Computed values

CuMnGaO4 (space group Imma, No. 74) by r2SCAN+rVV10 => maximum on-site magnetic moment 2.77 Bohr magnetons, magnetisation μ0M 0.49 T, energy of the lowest non-ferromagnetic order relative to the ferromagnetic state 1.3 meV per magnetic atom
MnMoSe4 (space group P-6m2, No. 187) by r2SCAN+rVV10 => stiffness matrix element C11 139 GPa, stiffness matrix element C12 34.6 GPa, stiffness matrix element C13 12.5 GPa, stiffness matrix element C33 43.0 GPa, stiffness matrix element C44 11.3 GPa